HSE06 + spin-orbit coupling gives holes in Ca2MgWN4 [Pmn21] a (PF/τ)_max (300 K) of 7.5 ×10¹⁰ W/(m K² s), a (PF/τ)_max (600 K) of 16 ×10¹⁰ W/(m K² s) and a (PF/τ)_max (900 K) of 20 ×10¹⁰ W/(m K² s). r²SCAN+rVV10 with HSE06 band edges predicts that the point defect Se_i in tetradymite-type Bi2Te2Se [R-3m, no. 166] (remark: further charges may be stable) has a (2+/0) defect level above the top of the valence band of 0.18 eV and a (2+/0) defect level below the bottom of the conduction band of 0.52 eV. r²SCAN+rVV10 gives glassy Ge35As30S35 (remark: a learned potential made the glass) a mean Born charge of As of -0.10 e, a mean Born charge of Ge of 1.97 e and a mean Born charge of S of -1.92 e. r²SCAN+rVV10 predicts that SrHPO3·H2O [P21/c] has an average self-force constant of Sr of 119 N/m, an average self-force constant of H of 220 N/m, an average self-force constant of P of 987 N/m and an average self-force constant of O of 379 N/m. r²SCAN gives BaMg3SiN4 [I41/a, no. 88] a formation energy of -1.13 eV atom⁻¹. r²SCAN gives EuBS3O12 [C2/c, no. 15] an out-of-plane hole effective mass (⊥ ab) of 22 m₀ and a mh* along b of 33 m₀. HSE06 gives Sc3PtIn2 [P4/mmm] a calculated band gap of 0.00 eV. r²SCAN gives W2MoAl8 [C2/m] an average Bader volume of W of 32.5 Å^3, an average Bader volume of Mo of 26.5 Å^3 and an average Bader volume of Al of 9.1 Å^3.